Computed values

When MgGa2Se4 in I-4 is calculated with r2SCAN+rVV10 and r2SCAN, the electron Fröhlich parameter α<sub>e</sub> is 0.518, the E<sub>b</sub> (electron polaron) is 17 meV, the m*<sub>pol</sub> (electron) is 0.23 m_e, the dimensionless Fröhlich hole–phonon coupling constant is 1.62 and the polaron binding energy E<sub>p</sub> (holes) is 54 meV.